{"compound": "Hf3VPd12", "space_group": "P4/mmm", "method": "r2SCAN with spin–orbit coupling", "spin contribution to the magnetization [T]": 0.09}
{"compound": "SrFePdAl5", "space_group": "Imm2", "method": "r2SCAN with spin–orbit coupling", "spin contribution to the magnetization [T]": 0.18}
{"compound": "Hf2Fe3Ga4", "space_group": "Fmmm", "method": "r2SCAN with spin–orbit coupling", "spin contribution to the magnetization [T]": 0.45}
{"compound": "Pd6PtAg", "space_group": "P4/mmm", "method": "r2SCAN with spin–orbit coupling", "spin contribution to the magnetization [T]": 0.24}
{"compound": "NiRh4Pt4", "space_group": "I4/mmm", "method": "r2SCAN with spin–orbit coupling", "spin contribution to the magnetization [T]": 0.47}
{"compound": "Mn2TiGa", "space_group": "Fm-3m", "method": "r2SCAN with spin–orbit coupling", "spin contribution to the magnetization [T]": 0.97}
{"compound": "Ni3Cu", "space_group": "P-6m2", "method": "r2SCAN with spin–orbit coupling", "spin contribution to the magnetization [T]": 0.51}
{"compound": "Ta2Co12P7", "space_group": "P-6", "method": "r2SCAN with spin–orbit coupling", "spin contribution to the magnetization [T]": 0.46}
{"compound": "YFe6Co6", "space_group": "Immm", "method": "r2SCAN with spin–orbit coupling", "spin contribution to the magnetization [T]": 1.87}
{"compound": "Sc3Zr3FeSb2", "space_group": "P-62m", "method": "r2SCAN with spin–orbit coupling", "spin contribution to the magnetization [T]": 0.08}
{"compound": "Ni5Pt", "space_group": "P4/mmm", "method": "r2SCAN with spin–orbit coupling", "spin contribution to the magnetization [T]": 0.69}
{"compound": "Nb2FeNi9", "space_group": "P4/mmm", "method": "r2SCAN with spin–orbit coupling", "spin contribution to the magnetization [T]": 0.40}